We ran r2SCAN+rVV10 on LaY2In3Te6 (space group C2/m) and found that its mh* (⊥ ab plane) is 0.15 m_e, its hole effective mass along [100] is 0.21 m_e and its hole eff. mass (b direction) is 0.21 m_e.